Simulation summary

DFT-PBEsol predicts that PbGeSTe in Cm, No. 8 (remark: without LO-TO splitting) has a highest Γ-point phonon frequency of 233 cm-1.
r2SCAN+U gives CdMn2O4 in I41/amd (remark: without LO-TO splitting) a highest Γ-point phonon frequency of 663 cm-1.
PET-MAD-S 1.6+D3(BJ) (machine-learned potential) predicts that H4PbAsCl3 in R3 (remark: without LO-TO splitting) has a highest Γ-point phonon frequency of 2440 cm-1.
DFT-r2SCAN gives KCuO in I4/mmm (remark: without LO-TO splitting) a highest Γ-point phonon frequency of 608 cm-1.
PET-OMat-S (machine-learned potential) predicts that Zn3TeS2 in I212121 (remark: without LO-TO splitting) has a highest Γ-point phonon frequency of 309 cm-1.
SevenNet-l3i5 (machine-learned potential) gives MgCu2Ga in P4/mmm (remark: doubtful: it relaxed to a cell whose proportions differ from the given one's by over 8%; without LO-TO splitting) a highest Γ-point phonon frequency of 293 cm-1.
DFT-PBEsol gives anti-NiAs-type niobium(III) nitride (+0.8% uniaxial strain along [0001]) (remark: without LO-TO splitting) a highest Γ-point phonon frequency of 653 cm-1.
vdW-DF3-opt2 gives GeTe2 (germanium ditelluride) in Pbcn, No. 60 (+6.75% shear strain between [100] and [001]) (remark: without LO-TO splitting) a highest Γ-point phonon frequency of 148 cm-1.